* BaCo<sub>2</sub>P<sub>2</sub> [#154]: DFT (r2SCAN) electrons per atom (filled shells, Ba 5p) 6.0, band centre from the valence band top (filled shells, Ba 5p) -12.72 eV, electrons per atom (filled shells, Co 3d) 8.0, band centre from the valence band top (filled shells, Co 3d) -1.71 eV, electrons per atom (filled shells, P 3p) 4.0, band centre from the valence band top (filled shells, P 3p) -3.69 eV
* antiperovskite Er<sub>3</sub>AlC: DFT (r2SCAN) electrons per atom (filled shells, Er 5d) 1.9, band centre from the Fermi level (filled shells, Er 5d) -1.85 eV, electrons per atom (filled shells, Al 3p) 2.6, band centre from the Fermi level (filled shells, Al 3p) -1.11 eV, electrons per atom (filled shells, C 2p) 3.4, band centre from the Fermi level (filled shells, C 2p) -1.97 eV
* CoRuZnSn [F-43m]: DFT (r2SCAN) electrons per atom (filled shells, Co 3d) 8.0, band centre from the Fermi level (filled shells, Co 3d) -1.83 eV, electrons per atom (filled shells, Ru 4d) 7.9, band centre from the Fermi level (filled shells, Ru 4d) -2.17 eV, electrons per atom (filled shells, Zn 3d) 10, band centre from the Fermi level (filled shells, Zn 3d) -7.41 eV
* W<sub>3</sub>MoTe<sub>2</sub>Se<sub>4</sub>S<sub>2</sub> [#156]: r2SCAN+rVV10 electrons per atom (filled shells, Te 5p) 4.1, band centre from the valence band top (filled shells, Te 5p) -3.47 eV, electrons per atom (filled shells, Se 4p) 4.2, band centre from the valence band top (filled shells, Se 4p) -3.98 eV, electrons per atom (filled shells, S 3p) 4.3, band centre from the valence band top (filled shells, S 3p) -4.72 eV
* C<sub>12</sub>H<sub>8</sub>F<sub>2</sub>N<sub>2</sub> [#14]: r2SCAN+rVV10 electrons per atom (filled shells, F 2p) 5.2, band centre from the valence band top (filled shells, F 2p) -6.23 eV
* MnP<sub>4</sub>O<sub>12</sub> [#14]: r2SCAN+U electrons per atom (filled shells, Mn 3d) 4.7, band centre from the valence band top (filled shells, Mn 3d) -4.63 eV, electrons per atom (filled shells, P 3p) 1.1, band centre from the valence band top (filled shells, P 3p) -6.06 eV, electrons per atom (filled shells, O 2p) 5.0, band centre from the valence band top (filled shells, O 2p) -3.27 eV
* Sn<sub>3</sub>GeSe<sub>4</sub> [#31]: r2SCAN+rVV10 electrons per atom (filled shells, Se 4p) 4.4, band centre from the valence band top (filled shells, Se 4p) -3.58 eV
* La<sub>3</sub>Ir<sub>4</sub>Zn<sub>4</sub> [#71]: DFT (r2SCAN) electrons per atom (filled shells, La 5d) 2.4, band centre from the Fermi level (filled shells, La 5d) -2.92 eV, electrons per atom (filled shells, La 4f) 0.2, band centre from the Fermi level (filled shells, La 4f) -1.89 eV, electrons per atom (filled shells, Ir 5d) 8.3, band centre from the Fermi level (filled shells, Ir 5d) -2.27 eV
* C<sub>14</sub>H<sub>14</sub>CdO<sub>8</sub> [#2]: r2SCAN+rVV10 electrons per atom (filled shells, O 2p) 4.7, band centre from the valence band top (filled shells, O 2p) -4.58 eV
* Ce<sub>3</sub>(BO<sub>3</sub>)S<sub>3</sub> [#2]: DFT (r2SCAN) electrons per atom (filled shells, O 2p) 4.8, band centre from the valence band top (filled shells, O 2p) -5.68 eV, electrons per atom (filled shells, S 3p) 4.6, band centre from the valence band top (filled shells, S 3p) -3.17 eV
* MgAu<sub>7</sub> [#225]: DFT (r2SCAN) electrons per atom (filled shells, Au 5d) 9.8, band centre from the Fermi level (filled shells, Au 5d) -4.54 eV
* Li<sub>3</sub>Sc<sub>3</sub>HfS<sub>8</sub> [#166]: DFT (r2SCAN) electrons per atom (filled shells, Sc 3d) 1.6, electrons per atom (filled shells, Hf 5d) 2.6, electrons per atom (filled shells, S 3p) 4.9, band centre from the valence band top (filled shells, S 3p) -2.16 eV
* MnCuAu [#107]: DFT (r2SCAN) electrons per atom (filled shells, Mn 3d) 5.6, band centre from the Fermi level (filled shells, Mn 3d) -3.03 eV, electrons per atom (filled shells, Cu 3d) 9.8, band centre from the Fermi level (filled shells, Cu 3d) -2.85 eV, electrons per atom (filled shells, Au 5d) 9.7, band centre from the Fermi level (filled shells, Au 5d) -5.09 eV
* PrNiGa [#62]: DFT (r2SCAN) electrons per atom (filled shells, Pr 5d) 2.4, band centre from the Fermi level (filled shells, Pr 5d) -2.20 eV, electrons per atom (filled shells, Ni 3d) 8.8, band centre from the Fermi level (filled shells, Ni 3d) -1.82 eV, electrons per atom (filled shells, Ga 4s) 1.2, band centre from the Fermi level (filled shells, Ga 4s) -6.54 eV
* ScPd6Zn3 [P21/m]: DFT (r2SCAN) electrons per atom (filled shells, Sc 3d) 1.7, band centre from the Fermi level (filled shells, Sc 3d) -2.77 eV, electrons per atom (filled shells, Pd 4d) 9.5, band centre from the Fermi level (filled shells, Pd 4d) -3.09 eV, electrons per atom (filled shells, Zn 3d) 10, band centre from the Fermi level (filled shells, Zn 3d) -7.30 eV
* CaMg14Sb [Amm2]: DFT (r2SCAN) electrons per atom (filled shells, Sb 5s) 1.9, band centre from the Fermi level (filled shells, Sb 5s) -9.67 eV, electrons per atom (filled shells, Sb 5p) 4.7, band centre from the Fermi level (filled shells, Sb 5p) -3.15 eV